| Compound | Space group | Case | Theory | Minimum site-exchange energy of two unlike atoms [eV] |
|---|---|---|---|---|
| DyPaO$_{4}$ | No. 123 | elements: metals | HSE06 hybrid DFT | 0.25 |
| Ca2Ni7 | R-3m | - | r2SCAN meta-GGA | 2.45 |
| Cu$_{2}$ZnSiSe$_{2}$S$_{2}$ | No. 5 | - | r2SCAN meta-GGA | 0.20 |